DFT results

formula, space group, system, theory, remark, result
C8H18MnN16O6, P-1, -, r2SCAN with spin–orbit coupling, -, spin magnetisation 0.13 T
Zn3As2S2, C222, -, r2SCAN+rVV10, -, density 4.54 g/cm³; cohesive energy 3.03 eV/atom
PdBaP, P6_3/mmc, "(11-20) surface, thickness t = 8.3 Å", HSE06, doubtful: it includes the strain energy of another functional's geometry, surface energy 0.84 J/m²
PbCuCo2F8, Cmmm, -, r2SCAN+U, -, field gradient Vzz (Co) -9.13 ×10²¹ V/m²; field gradient's asymmetry (Co) 0.16; quadrupole coupling size (Co) 92.7 MHz; highest NQR line (Co) 19.8 MHz
PuSr2Cs2O6, C2/m, -, HSE06, -, calculated band gap 2.67 eV
cubic Sc2O3, Ia-3, N on O's site next to Si on Sc's site, r2SCAN, -, binding energy (positive if they attract) (N_O(+4) + Si_Sc(+1) → N_O–Si_Sc(+5)) 0.28 eV; binding energy (positive if they attract) (N_O(+3) + Si_Sc(+1) → N_O–Si_Sc(+4)) 0.86 eV; binding energy (positive if they attract) (N_O(+2) + Si_Sc(+1) → N_O–Si_Sc(+3)) 0.76 eV; binding energy (positive if they attract) (N_O(+1) + Si_Sc(+1) → N_O–Si_Sc(+2)) 0.75 eV; binding energy (positive if they attract) (N_O(0) + Si_Sc(+1) → N_O–Si_Sc(+1)) 0.68 eV; binding energy (positive if they attract) (N_O(-1) + Si_Sc(+1) → N_O–Si_Sc(0)) 0.71 eV
ZnHg3S2Se2, Cmm2, "Bi atom occupying a Zn lattice site (Bi_Zn), sublattice concentration 1/4", r2SCAN, doubtful, substitution energy 2.13 eV
Al4AgNi3, P4/mmm, -, SevenNet-l3i5 (machine-learned potential), without LO-TO splitting, highest zone-center phonon frequency 311 cm⁻¹
PdY2Si3, P6/mmm, -, r2SCAN, -, shear modulus 69.6 GPa; Young's modulus 172 GPa; Poisson ratio 0.24; density 5.24 g/cm³; hydrostatic bulk modulus 105 GPa; universal anisotropy index 0.26
ThCr2Si2-type Ru2BaAs2, -, "(103) surface, top layer Ru, then As", r2SCAN, -, outer atoms move out from slab middle (Ru) -0.20 Å
Ti3MnCu2S8, R-3m, -, r2SCAN, -, mean Bader charge (Cu) 0.63 e; mean Bader charge (Mn) 1.32 e; mean Bader charge (Ti) 1.83 e; mean Bader charge (S) -1.01 e
Pt2MnSc, I4/mmm, -, r2SCAN, -, wavelength (dip in reflectance) 450 nm; reflectance (dip in reflectance) 41 %
Co3RuTaTi, R3m, -, HSEsol, -, calculated band gap 0.00 eV
NbTa2O7F, Cmmm, -, r2SCAN, -, electron density of states mass 0.69 m_e; effective density of conduction states at 300 K 1.4e+19 per cm³; distance to the next conduction band 0.40 eV; hole mass 2.2 m_e; hole density of states mass 3.4 m_e; effective density of valence states at 300 K 1.6e+20 per cm³
Sn2TiMnLa, I-4m2, -, MACE-MPA-0 (machine-learned potential), -, elastic constant C44 29.82 GPa; Poisson's ratio (Hill average) 0.305; longitudinal speed of sound in a polycrystal 3.934 km/s; transverse speed of sound in a polycrystal 2.082 km/s; elastic Debye temperature 241.6 K
Au2Mn, I4/mmm, -, r2SCAN, without LO-TO splitting, highest zone-center phonon frequency 177 cm⁻¹
ZrOS(100) on MgO(100), -, -, r2SCAN+rVV10 with HSE06 band edges, -, valence offset (film less substrate) 1.12 eV; conduction offset (film less substrate) -2.09 eV
Ni2YLa, Pmc2_1, -, r2SCAN, -, unscreened plasma energy of free electrons 2.78 eV; least unscreened plasma energy over polarisations 2.34 eV; lowest plasmon 12.21 eV; plasmonic quality −ε1/ε2 at 633 nm 0.02; sunlight absorbed by an opaque piece 40 %; daylight through a 10 nm film 22 %
Co5Nb3, Cmmm, -, r2SCAN, -, absorption of a small sphere in water (400 to 700 nm) 8.4 μm²/μm³; absorption of a small sphere in water (700 to 1350 nm) 3.5 μm²/μm³
VSnO4, Cmmm, -, r2SCAN+U, -, elastic constant (C44) 102 GPa; elastic constant (C55) 149 GPa; elastic constant (C66) 53.0 GPa
Pd14FeV, P4/mmm, -, r2SCAN, -, field gradient Vzz (V) -1.06 ×10²¹ V/m²; field gradient's asymmetry (V) 0.00; quadrupole coupling size (V) 1.33 MHz; highest NQR line (V) 0.285 MHz; field gradient Vzz (Fe) -2.09 ×10²¹ V/m²; field gradient's asymmetry (Fe) 0.00
m-hafnia, -, Ba-S pair (Ba_Hf–S_O), r2SCAN, Ba_Hf–S_O(+4) may not be converged; the host may rearrange around Ba_Hf(0), binding energy (positive if they attract) (Ba_Hf(0) + S_O(+4) → Ba_Hf–S_O(+4)) 4.03 eV
BaGeTeO6, P-6c2, "neutral Ge vacancy defect (Vac_Ge), Ge-rich limit", r2SCAN, -, change of net moment 0.0 μB
YSc2Rh3, P4/mmm, -, r2SCAN, -, resistivity times mean free path along worst axis 17.6 ×10⁻¹⁶ Ω m²